Calculated properties

Formula, Space group, Theory, Result
BiTiSiO5, P-1, r2SCAN+U+rVV10, unit-cell volume 203.4 Å³; number of formula units Z 2
Au, Fm-3m, MACE-MPA-0 (machine-learned potential), unit-cell volume 72.33 Å³; number of atoms in the cell 4
In2Sn3Si2, P1, r2SCAN meta-GGA, unit-cell volume (77 atoms) 2218 Å³; volume per atom 28.81 Å³
ScAl2Ga6, P6/mmm, vdW-DF3-opt2, unit-cell volume 159.5 Å³; number of formula units Z 1
InB3N4, P-43m, rev-vdW-DF2, unit-cell volume 65.65 Å³; number of atoms in the cell 8
VNbO4, C2/m, HSE06 hybrid DFT, unit-cell volume (24 atoms) 304.6 Å³
Li2Zr7S9, P-3m1, r2SCAN meta-GGA, unit-cell volume (Z = 1) 319.5 Å³
SrLa2Se2F4, I4/mmm, DFT (PBEsol), unit-cell volume 334.4 Å³; number of formula units Z 2; volume per atom 18.58 Å³
CdAg, P4/nmm, DFT (PBEsol), unit-cell volume (4 atoms) 73.43 Å³; volume per atom 18.36 Å³
orthorhombic silicon(IV) sulfide, -, r2SCAN+D3(BJ), unit-cell volume 291.3 Å³; number of formula units Z 4
Be3CdTe4, P-43m, r2SCAN meta-GGA, unit-cell volume (8 atoms) 205.0 Å³; volume per atom 25.62 Å³
Cd3SiO5, P-43m, r2SCAN meta-GGA, unit-cell volume 116.4 Å³; number of formula units Z 1
TiNbN2, R3m, r2SCAN meta-GGA, "unit-cell volume (hexagonal axes, Z = 3) 122.5 Å³; volume per atom 10.21 Å³"
BaSr3Zr4O12, Im-3m, DFT (PBE), unit-cell volume 586.8 Å³; number of formula units Z 2; volume per atom 14.67 Å³
MgTiS3, Cm, r2SCAN meta-GGA, unit-cell volume (Z = 4) 400.1 Å³
Nb4CN2, I4/mmm, PET-MAD-S 1.6 (machine-learned potential), unit-cell volume 171.7 Å³; number of atoms in the cell 14; volume per atom 12.27 Å³
LaBr2Cl, Cmcm, HSE06 hybrid DFT, unit-cell volume 541.8 Å³; number of formula units Z 4
Sr2CdAu, Amm2, PET-OMat-S (machine-learned potential), unit-cell volume (Z = 2) 262.5 Å³
ScTiRuFe, F-43m, AM05, unit-cell volume 226.6 Å³; number of atoms in the cell 16
HgCd2S2Se, P3m1, r2SCAN meta-GGA, unit-cell volume (6 atoms) 160.8 Å³
Cu3Ni, Fm-3m, PET-OMat-S (machine-learned potential), unit-cell volume 184.4 Å³; number of formula units Z 4
Ge (germanium), -, Tersoff (force field), unit-cell volume 181.0 Å³; number of atoms in the cell 8
Cs4CaIn2As4, Pccm, r2SCAN meta-GGA, unit-cell volume (22 atoms) 863.3 Å³
gudmundite (FeSbS), -, PET-OMAD-S (machine-learned potential), unit-cell volume (12 atoms) 191.6 Å³
Pd3As, I-4, r2SCAN meta-GGA, unit-cell volume 489.9 Å³; number of atoms in the cell 32
Ta2RuFe, P4/mmm, MACE-MPA-0 (machine-learned potential), unit-cell volume 60.34 Å³; number of atoms in the cell 4
Sc3Ga2AlN6, Cm, DFT (PBEsol), unit-cell volume 297.8 Å³; number of atoms in the cell 24; volume per atom 12.41 Å³
MnPtNi6, P4/mmm, PET-OMat-S (machine-learned potential), unit-cell volume 93.62 Å³; number of formula units Z 1
Cd5S3SeTe, Imm2, DFT-LDA, unit-cell volume 533.8 Å³; number of atoms in the cell 20; volume per atom 26.69 Å³
AgAu2SiTe4, I-42m, r2SCAN+rVV10, unit-cell volume 470.1 Å³; number of formula units Z 2
InNbO4 (indium orthoniobate), P2/c, r2SCAN+rVV10, unit-cell volume (12 atoms) 143.9 Å³
Ba2AuCd5, Cmcm, r2SCAN meta-GGA, unit-cell volume (32 atoms) 925.8 Å³